## trigonal F6Li2Zr
r²SCAN results
proportion of the positive part of the thermal expansion coefficient α at 300 K cancelled by phonons with Grüneisen parameter γ < 0, from the r2SCAN functional: 1 %
Eα² at 300 K (Young's modulus E, mean linear CTE α from r2SCAN): 52.9 J/(m³ K²)